First-principles data

MgZnSeS (R3m), point defect F<sub>S</sub>; r2SCAN with HSE06 band edges (remark: further charges may be stable); transition level (+/-) above E<sub>v</sub> 2.47 eV; transition level (+/-) below E<sub>c</sub> 0.55 eV
Cd<sub>3</sub>BeS<sub>4</sub> (I-42m), point defect S<sub>Cd</sub>, at (0, 0, 0), Wyckoff 2a; DFT-HSE06; donor level (+/0) above E<sub>v</sub> 0.64 eV; donor level (+/0) below E<sub>c</sub> 2.06 eV; acceptor level (0/-) above E<sub>v</sub> 1.90 eV; acceptor level (0/-) below E<sub>c</sub> 0.80 eV; double acceptor level (-/2-) above E<sub>v</sub> 2.04 eV; double acceptor level (-/2-) below E<sub>c</sub> 0.67 eV
BaS<sub>2</sub> (C2/c), point defect P<sub>S</sub>; DFT-HSE06; donor level (+/0) above E<sub>v</sub> 0.50 eV; donor level (+/0) below E<sub>c</sub> 2.21 eV; acceptor level (0/-) above E<sub>v</sub> 1.54 eV; acceptor level (0/-) below E<sub>c</sub> 1.16 eV
Ba4TiSb4 (P42/nmc), C on Sb's site; r2SCAN+rVV10 with HSE06 band edges; donor level (+/0) above E<sub>v</sub> 0.20 eV; donor level (+/0) below E<sub>c</sub> 0.88 eV; acceptor level (0/-) above E<sub>v</sub> 0.25 eV; acceptor level (0/-) below E<sub>c</sub> 0.83 eV